DFT results

According to r2SCAN shifted to the HSE06 gap, rhombohedral RhCuS₂ in R3m, no. 160 has a computed blueshift of the absorption onset from the bandgap of 0.59 eV, an energy at which direct absorption first reaches 10 per micrometre of 1.78 eV, an α at 589 nm (direct transitions only) of 51 per μm and an ideal solar cell efficiency for a 0.5 μm thick absorber with direct absorption only of 16.4 %.
According to r2SCAN shifted to the HSE06 gap + spin-orbit coupling, tetragonal BiTlOSe in P4/nmm, no. 129 has a computed blueshift of the absorption onset from the bandgap of 0.37 eV, an energy at which direct absorption first reaches 10 per micrometre of 1.88 eV, an α at 589 nm (direct transitions only) of 34 per μm and an ideal solar cell efficiency for a 0.5 μm thick absorber with direct absorption only of 14.5 %.
At the r2SCAN+U shifted to the HSE06 gap level, monoclinic W₃O₈ in P2/c, no. 13 shows a computed blueshift of the absorption onset from the bandgap of 0.08 eV, an energy at which direct absorption first reaches 10 per micrometre of 1.97 eV, an α at 589 nm (direct transitions only) of 12 per μm and an ideal solar cell efficiency for a 0.5 μm thick absorber with direct absorption only of 28.5 %.
According to r2SCAN shifted to the HSE06 gap, monoclinic Sr₂GeAsN in P2₁/m, no. 11 has a computed blueshift of the absorption onset from the bandgap of 0.64 eV, an energy at which direct absorption first reaches 10 per micrometre of 1.73 eV, an α at 589 nm (direct transitions only) of 20 per μm and an ideal solar cell efficiency for a 0.5 μm thick absorber with direct absorption only of 10.8 %.